{"formula": "InGa3Bi4S4", "sg": "P1, triclinic", "xc": "HSE06+D3(BJ)", "unit cell volume [Å³]": 310.1, "number of atoms in the cell": 12}
{"formula": "In3Ga4AlP8", "sg": "Pm, monoclinic", "xc": "PET-OMAD-S (machine-learned potential)", "unit cell volume (16 atoms) [Å³]": 353.3}
{"formula": "TiMo7", "sg": "Im-3m, cubic", "xc": "DFT (r2SCAN)", "unit cell volume [Å³]": 249.1, "number of formula units Z": 2}
{"formula": "SnSiGeO6", "sg": "P1, triclinic", "xc": "DFT (PBE)", "unit cell volume (Z = 1) [Å³]": 137.0}